DFT results

crystal, symmetry, theory, wavenumber of the most intense Raman band [1/cm], Raman efficiency of the most intense line above 50 cm⁻¹ [10⁻⁹ per cm and steradian], differential Raman cross-section per unit volume summed over all non-LO lines above 50 cm⁻¹ [10⁻⁹ per cm and steradian], area of the strongest Raman peak normalized to the total area above 50 cm⁻¹ (LO phonons omitted) [%], ω_max(Γ) without LO-TO splitting [1/cm]
RbCuO, #139, r2SCAN+rVV10, 119, 373.6, 1132.1, 33, 614